Compound	Space group	Functional	Result
monoclinic PdCo₅	C2/m	DFT-r2SCAN	average Bader charge of Co 0.09 e; average Bader charge of Pd -0.47 e
hexagonal MnZr₆S₂	P6̄2m	DFT-r2SCAN	average Bader charge of Zr 0.83 e; average Bader charge of Mn -1.67 e; average Bader charge of S -1.67 e
Sr2FeOsO6	Fm-3m	r2SCAN+U	average Bader charge of Sr 1.64 e; average Bader charge of Fe 1.94 e; average Bader charge of Os 2.35 e; average Bader charge of O -1.26 e
rhombohedral C₁₂H₃₀N₂O₇	R3	r2SCAN+rVV10	average Bader charge of C 0.41 e; average Bader charge of H 0.16 e; average Bader charge of O -1.15 e; average Bader charge of N -0.80 e
CsRbAu2Hg2	P-3m1	DFT-r2SCAN	average Bader charge of Cs 0.74 e; average Bader charge of Rb 0.76 e; average Bader charge of Au -0.62 e; average Bader charge of Hg -0.13 e
SiAsSe	Pnna	r2SCAN+rVV10	average Bader charge of Si 1.55 e; average Bader charge of As -0.44 e; average Bader charge of Se -1.11 e
monoclinic Mo₅W₂V₅	C2/m	DFT-r2SCAN	average Bader charge of V 0.62 e; average Bader charge of W -0.68 e; average Bader charge of Mo -0.35 e
rhombohedral MnCaLi₃N₃	R3̄	DFT-r2SCAN	average Bader charge of Li 0.86 e; average Bader charge of Ca 1.48 e; average Bader charge of Mn 1.20 e; average Bader charge of N -1.75 e